First-principles data

[r2SCAN+rVV10] InAl3Te4 in P63mc: electron effective mass in the ab plane = 0.33 m₀, m_e* along c = 0.79 m₀
[r2SCAN meta-GGA] GaTiTaO6 in P42nm: electron effective mass in the ab plane = 2.1 m₀, m_e* along c = 0.64 m₀